First-principles data

| Crystal | Symmetry | System | Theory | Remark | Result |
|---|---|---|---|---|---|
| hexagonal Ag1 Nd3 Se7 Si1 | No. 173 | - | r²SCAN+rVV10 | without LO-TO splitting | ω_max(Γ) 448 cm-1 |
| trigonal Ni1 O6 Sn1 Te1 | No. 163 | temp. 300 K | r²SCAN+U | - | 50% quantile of the κ_L-weighted phonon frequency distribution 80 cm-1; 90% quantile of the κ_L-weighted phonon frequency distribution 179 cm-1 |